[r2SCAN+rVV10] hexagonal MoN(101̄0)/B2 TbMg(110) stack: ideal work of separation = 3.47 J/m², minimum atom–atom distance between film and substrate = 2.16 angstrom, contact potential difference = 1.15 eV
[r2SCAN+rVV10] P63/mmc V2GaC(0001) on Fd-3m Ge(111) (remark: this method failed a lab check: work of separation): ideal work of separation = 3.11 J/m²
[r2SCAN+rVV10] P63/mmc NiSb(10-10) on Fm-3m Cu(111), fit 3: ideal work of separation = 1.81 J/m², minimum atom–atom distance between film and substrate = 2.43 angstrom, contact potential difference = -0.148 eV
[r2SCAN+rVV10] hexagonal Tc(0001)/monoclinic CaGa₄O₇(100) stack (remark: this method failed a lab check: work of separation): ideal work of separation = 2.13 J/m²
[r2SCAN+rVV10] Al(001) deposited on C49-type TiSi₂(111): ideal work of separation = 1.88 J/m², W_adh (upper limit 2 × metal surface energy) = 1.88 J/m², contact angle (CA) = 55 degrees, metal–substrate distance = 1.71 angstrom
[r2SCAN+rVV10] TiN(001) deposited on Ti-terminated Ti₅Si₃(0001): ideal work of separation = 1.92 J/m², W_adh (upper limit 2 × metal surface energy) = 1.92 J/m², contact angle (CA) = 86 degrees, metal–substrate distance = 2.00 angstrom
[r2SCAN+rVV10] rhombohedral LaAlO₃(101̄4)/tetragonal CuGaS₂(110) stack, lattice match 2: ideal work of separation = 1.34 J/m², minimum atom–atom distance between film and substrate = 1.89 angstrom, interface dipole potential step ΔV = -1.31 eV
[r2SCAN+rVV10] hexagonal Ti(0001)/delafossite PtCoO₂(0001) stack, lattice match 3: ideal work of separation = 8.67 J/m², minimum atom–atom distance between film and substrate = 2.64 angstrom, contact potential difference = -0.376 eV